First-principles data

Q: What does CHGNet 0.3.0 (machine-learned potential) give for LaNiO4 in P-1?
A: The unit cell volume is 79.42 Å³ and the number of atoms in the cell is 6.

Q: What does PBE+D3(BJ) give for TeF4 in P212121?
A: The volume of the conventional unit cell is 321.1 Å³ and the number of atoms in the cell is 20.

Task: estimate the r2SCAN result for MgCuGaSe3 in Cm.
Answer: volume of the conventional unit cell 279.7 Å³ and number of formula units Z 2

Q: What does PET-OMat-S (machine-learned potential) give for Hf3Si2O10 in R-3m?
A: The conventional cell volume (hexagonal axes) is 440.2 Å³ and the number of atoms in the cell is 45.

Task: estimate the r2SCAN result for KTcCl6 in R-3m.
Answer: unit cell volume (hexagonal axes, Z = 3) 622.9 Å³ and volume per atom 25.95 Å³

Task: estimate the LDA result for InGa3O6 in R3.
Answer: cell volume V (hexagonal axes) 304.2 Å³, number of formula units Z 3 and volume per atom 10.14 Å³

Q: What does PET-MAD-S 1.6 (machine-learned potential) give for Ga3N2P in P3m1?
A: The unit cell volume (Z = 2) is 167.8 Å³.

Q: What does PET-MAD-S 1.6 (machine-learned potential) give for BAlSb2 in R3m?
A: The cell volume (hexagonal axes, 12 atoms) is 283.3 Å³.

Q: What does PBEsol give for Ba2PdPtH8 in C2/m?
A: The cell volume is 325.9 Å³, the number of atoms in the cell is 24 and the volume per atom is 13.58 Å³.

Task: estimate the r²SCAN+rVV10 result for Sn4SeS3 in Pm.
Answer: unit cell volume 202.1 Å³, number of atoms in the cell 8 and volume per atom 25.26 Å³

Task: estimate the HSE12s result for Ta2NbAsB2 in Amm2.
Answer: unit cell volume 168.1 Å³, number of formula units Z 2 and volume per atom 14.01 Å³

Task: estimate the PBEsol result for Hg3ZnSe3Te in R3m.
Answer: unit cell volume (hexagonal axes, 24 atoms) 682.3 Å³

Task: estimate the PET-OMat-S (machine-learned potential) result for Cs3RbCl4 in P4/mmm.
Answer: unit cell volume 288.2 Å³ and number of formula units Z 1

Q: What does r²SCAN+SOC give for In2CF2 in P-3m1?
A: The volume of the unit cell is 65.48 Å³, the number of formula units Z is 1 and the volume per atom is 13.10 Å³.

Q: What does r2SCAN give for LiGeSb in P6_3mc?
A: The volume of the unit cell is 145.0 Å³ and the number of formula units Z is 2.

Q: What does r²SCAN+rVV10 give for MgV2Se4 in C2/c?
A: The volume of the unit cell (Z = 4) is 576.2 Å³.

Q: What does r²SCAN+rVV10+SOC give for ZnHg4Se2Te3 in I-4m2?
A: The unit-cell volume is 615.7 Å³ and the number of formula units Z is 2.

Q: What does r2SCAN give for DyIrGe in Pnma?
A: The volume of the conventional unit cell is 222.5 Å³, the number of formula units Z is 4 and the volume per atom is 18.54 Å³.

Task: estimate the LDA result for antifluorite K2Se.
Answer: conventional cell volume 416.3 Å³ and number of atoms in the cell 12

Q: What does r²SCAN+rVV10 give for AgIn2Te3 in Imm2?
A: The conventional cell volume (12 atoms) is 407.3 Å³.

Q: What does LAK give for La2Ti2O7 in P2_1?
A: The unit cell volume (Z = 4) is 576.8 Å³.

Task: estimate the PET-OMAD-S (machine-learned potential) result for RhCo3Ni4Al8 in P4/mmm.
Answer: volume of the unit cell 187.9 Å³, number of formula units Z 1 and volume per atom 11.74 Å³

Task: estimate the HISS result for InGa4As2Sb3 in R3m.
Answer: volume of the unit cell (hexagonal axes) 811.0 Å³, number of formula units Z 3 and volume per atom 27.03 Å³

Q: What does PBEsol give for CsRbCd2Br6 in Fm-3m?
A: The conventional cell volume is 1311 Å³ and the number of formula units Z is 4.